Computed values

Pb2Mg4BaSi [P4/mmm, no. 123] was studied in r²SCAN+SOC, where its unit cell volume (Z = 1) equals 216.1 Å³.
Mg3Zn15Ge2F40 [P1] was studied in r2SCAN, where its unit cell volume (60 atoms) equals 703.8 Å³.
Within r2SCAN, PdRbTeO6 [P312, no. 149] is found to have a unit cell volume of 149.5 Å³, a number of formula units Z of 1 and a volume per atom of 16.61 Å³.
Within r2SCAN, TaRb2Cl6 [Fm-3m, no. 225] is found to have a unit cell volume of 1018 Å³ and a number of formula units Z of 4.
Within MACE-MPA-0 (machine-learned potential), CuGaTi2Se6 [P4/mmm] is found to have a unit cell volume of 237.6 Å³ and a number of atoms in the cell of 10.
IrPtBeB2 [P4/nmm] was studied in r2SCAN, where its unit cell volume equals 103.3 Å³ and its number of atoms in the cell equals 10.
SnAu2S3 [Cc, no. 9] was studied in PET-OMat-S (machine-learned potential), where its unit cell volume (24 atoms) equals 793.1 Å³ and its volume per atom equals 33.05 Å³.
CoNa2O3 [Cmc21, no. 36] was studied in r2SCAN, where its unit cell volume equals 335.5 Å³, its number of formula units Z equals 4 and its volume per atom equals 13.98 Å³.
Within r2SCAN, AlIn2P2As [I-4m2, no. 119] is found to have a unit cell volume (12 atoms) of 295.7 Å³.
BiSbTe2 [P3m1, no. 156] was studied in r2SCAN, where its unit cell volume (Z = 3) equals 420.4 Å³.
Bi2ClF5 [Cm, no. 8] was studied in vdW-DF-cx, where its unit cell volume (Z = 2) equals 262.7 Å³.
TiIn3O6 [R3] was studied in PBE, where its unit cell volume (hexagonal axes, 30 atoms) equals 381.6 Å³.